First-principles data

optB88-vdW predicts that YCu3Al2 in P6/mmm has a volume of the conventional unit cell (Z = 1) of 97.62 Å³.
DFT-r2SCAN predicts that orthorhombic Pr₂RhB₁₀ in Pbam has a volume of the conventional unit cell (26 atoms) of 277.9 Å³.
vdW-DF3-opt2 predicts that monoclinic Li₂MoO₃(TeO₃) in P2₁/c has a volume of the conventional unit cell of 482.8 Å³, a number of formula units Z of 4 and a volume per atom of 12.07 Å³.
r2SCAN+rVV10 predicts that tetragonal LiCaCuSnS₄ in I4̄ has a volume of the conventional unit cell (Z = 2) of 344.0 Å³.
r2SCAN+U+rVV10 gives monoclinic Ni₂SnRuO₆ in P2₁/m a volume of the conventional unit cell (60 atoms) of 631.2 Å³.
PBE+D3 gives trigonal LiTa₂Se₄ in P3̄m1 a volume of the conventional unit cell (7 atoms) of 132.0 Å³.
AM05 gives tetragonal Sr₂ZrSnO₆ in P4/mmm a volume of the conventional unit cell (10 atoms) of 138.5 Å³.
r2SCAN+D4 predicts that V6MoSe11S3 in R3 has a volume of the conventional unit cell (hexagonal axes, Z = 3) of 1266 Å³.